Formula	Symmetry	Case	Theory	Cleaving energy [J m⁻²]
Sb6STe8	C2/m	sheet, 1 layer	PET-OMat-S+D3(BJ) (machine-learned potential)	0.38
GaS	R3m	free-standing 2D crystal, 1 layer	PBE+D3	0.34